| formula | symmetry | method | result |
|---|---|---|---|
| tetragonal Au3La | P4/mmm, no. 123 | r2SCAN | cell volume V (4 atoms) 90.33 Å³ |
| Sr4Ru2O9 | P321 | r2SCAN | cell volume V (45 atoms) 654.3 Å³; volume per atom 14.54 Å³ |
| monoclinic LuSb3O6 | Pc, no. 7 | r2SCAN | cell volume V 303.0 Å³; number of atoms in the cell 20; volume per atom 15.15 Å³ |
| triclinic Sr16Cu7MnO28 | P1, no. 1 | r2SCAN+U | cell volume V 723.3 Å³; number of atoms in the cell 52 |
| orthorhombic W2Ag | Fmmm, no. 69 | EAM (force field) | cell volume V (12 atoms) 202.0 Å³ |
| SbTe2 | C2/m | rVV10 | cell volume V 849.5 Å³; number of atoms in the cell 24 |
| hexagonal CsK3Se | P63/mmc, no. 194 | PBE | cell volume V 712.1 Å³; number of formula units Z 2 |
| Co2NiCu | Pmm2 | r2SCAN | cell volume V (4 atoms) 43.58 Å³ |
| hexagonal Ni3In2Au | P6/mmm, no. 191 | MACE-MPA-0 (machine-learned potential) | cell volume V (Z = 1) 103.3 Å³ |
| monoclinic Zr4CN3 | C2/m, no. 12 | r2SCAN | cell volume V 197.3 Å³; number of formula units Z 2; volume per atom 12.33 Å³ |
| cubic AuCu | Pm-3m, no. 221 | EAM (force field) | cell volume V (2 atoms) 28.99 Å³ |
| tetragonal CsRbZnTe | I-4m2, no. 119 | PET-OMat-S (machine-learned potential) | cell volume V 352.2 Å³; number of atoms in the cell 8; volume per atom 44.02 Å³ |
| tetragonal Pt9AuSn2 | P4/mmm, no. 123 | r2SCAN | cell volume V (Z = 1) 193.6 Å³; volume per atom 16.13 Å³ |
| hexagonal Ti4InC3 | P63/mmc, no. 194 | r2SCAN | cell volume V (Z = 2) 201.1 Å³; volume per atom 12.57 Å³ |
| monoclinic Ti3Si5Ge | C2, no. 5 | HISS | cell volume V (18 atoms) 251.1 Å³; volume per atom 13.95 Å³ |
| monoclinic HfTi2O6 | C2/m, no. 12 | r2SCAN | cell volume V (18 atoms) 206.1 Å³; volume per atom 11.45 Å³ |
| NbMoIr6 | P-6m2 | PBEsol | cell volume V (8 atoms) 115.4 Å³ |
| hexagonal SnO2 | P6222, no. 180 | r2SCAN | cell volume V 205.6 Å³; number of formula units Z 3; volume per atom 22.84 Å³ |
| Pt2B | P4/mmm | r2SCAN | cell volume V 38.86 Å³; number of formula units Z 1 |
| hexagonal-diamond Ge | P63/mmc, no. 194 | r2SCAN | cell volume V 91.24 Å³; number of atoms in the cell 4 |
| monoclinic Ca2PtIrF8 | C2/m, no. 12 | HSE06 | cell volume V (24 atoms) 352.1 Å³ |
| monoclinic PdAgGa2 | C2/m, no. 12 | r2SCAN | cell volume V (48 atoms) 790.1 Å³ |
| cubic Pd2CuZn | Fm-3m, no. 225 | PBEsol | cell volume V 212.5 Å³; number of atoms in the cell 16; volume per atom 13.28 Å³ |
| monoclinic YSc5N6 | C2/m, no. 12 | PET-OMAD-S (machine-learned potential) | cell volume V 280.3 Å³; number of formula units Z 2 |
| Sr2Ca7 | P-62m | r2SCAN | cell volume V 413.6 Å³; number of formula units Z 1; volume per atom 45.96 Å³ |
| In2AlBN4 | Cm | PET-MAD-S 1.6 (machine-learned potential) | cell volume V (Z = 2) 183.9 Å³ |
| rhombohedral Cs4HfPbCl12 | R-3m, no. 166 | PBE | cell volume V (hexagonal axes) 1861 Å³; number of formula units Z 3; volume per atom 34.46 Å³ |
| monoclinic SrAuSn2 | P21/m, no. 11 | r2SCAN | cell volume V 220.1 Å³; number of formula units Z 2 |
| rhombohedral NaLiBi2O6 | R3, no. 146 | PBEsol | cell volume V (hexagonal axes, 30 atoms) 378.9 Å³; volume per atom 12.63 Å³ |
| monoclinic SnHf2SiO8 | C2/m, no. 12 | PET-OMAD-S (machine-learned potential) | cell volume V 266.7 Å³; number of formula units Z 2 |
| tetragonal CdSnO2 | I4mm, no. 107 | LDA | cell volume V 141.9 Å³; number of formula units Z 2 |
| MgFePd4Ga2 | P4/mmm | r2SCAN | cell volume V 116.2 Å³; number of atoms in the cell 8 |